Computed values

Calculations on Ag2AuCl8Mn (space group P-1) with r²SCAN+U yield a conduction-band effective mass at 3° from [1−10] of 0.37 m₀, a conduction-band effective mass at 6° from [11−1] of 0.73 m₀ and an electron effective mass along [111] of 6.8 m₀.
Calculations on Ge replacing Si (GeSi) in AgBa2Si3 (space group Fddd) (lattice site 32h, frac. coords 0.11 0.3 0.88, in the growth limit where the defect forms most readily) with r²SCAN with HSE06 band edges yield a defect formation enthalpy with the Fermi energy at midgap of 0.07 eV.
Calculations on La3O14Si4Y (space group P1) with r2SCAN yield a G-modulus of 46 GPa and an elastic modulus (E) of 121 GPa.
With r²SCAN+rVV10, we obtain for BrHSeZr (space group R3m) a ΔE(VB1–VB2) of 0.81 eV.
With r²SCAN+U, we obtain for Rb3Li2VF9 (space group C2/m) a net magnetic moment μ of 0.07 μB per atom.
With r²SCAN+rVV10, we obtain for C7H4BrN (space group P21/c) a Br NQCC (absolute value) of 565 MHz and a highest Br NQR frequency of 283 MHz.
With r²SCAN+SOC, we obtain for Ruddlesden-Popper Ba2S4Zr (remark: The undoped crystal's own electrons and holes change the coefficient by 10 μV/K or more up to 10¹⁹ per cm³ at 900 K, and the second set's often at heavier doping and lower temperature too. Those values, of which some even have their sign reversed, hang on the gap, and on giving electrons and holes the same relaxation time. r2SCAN usually makes a gap too narrow. HSE06 gives these bands a gap of 1.35 eV) an intrinsic Saa(600 K) of -688 μV K⁻¹, an intrinsic Saa(900 K) of -477 μV K⁻¹, a c-axis Seebeck coefficient αc (undoped, T = 600 K) of 1035 μV K⁻¹ and a c-axis Seebeck coefficient αc (undoped, T = 900 K) of 784 μV K⁻¹.
With SCAN, we obtain for cubic indium nitride (+1.2% biaxial strain parallel to (001)) a calculated energy band gap of 0.00 eV. As measured, unstrained InN (zincblende, F-43m) has a band gap of 0.61 eV (direct).
Calculations on Sr2Sn(Se4)(OH)6·6H2O (space group P-1) with r²SCAN+SOC (remark: The undoped crystal's own electrons and holes change the coefficient by 10 μV/K or more up to 10¹⁸ per cm³ at 600 K and up to 10¹⁹ at 900 K, and the second set's often at heavier doping and lower temperature too. Those values, of which some even have their sign reversed, hang on the gap, and on giving electrons and holes the same relaxation time. r2SCAN usually makes a gap too narrow. HSE06 gives these bands a gap of 1.45 eV) yield a thermopower of the undoped material at 600 K assuming DOS-proportional scattering of -711 μV K⁻¹ and a thermopower of the undoped material at 900 K assuming DOS-proportional scattering of -509 μV K⁻¹.
With r2SCAN, we obtain for chalcopyrite-type CuN2P (remark: signs depend on the cell's orientation) a Pockels tensor component r41 of -1.41 pm/V and a Pockels tensor component r63 of -1.16 pm/V.
With r2SCAN, we obtain for AuZn5 (space group Cm) a reflectivity (450 nm) of 76 %, a reflectivity (550 nm) of 72 %, a reflectivity (633 nm) of 71 % and a reflectivity (650 nm) of 71 %.
With r²SCAN+SOC, we obtain for gamma-manganese dioxide (space group C2/m) a MAE density of 0.29 MJ/m³, a MCA energy of 0.052 meV per magnetic atom and a magnetization due to electron spin of 0.40 T.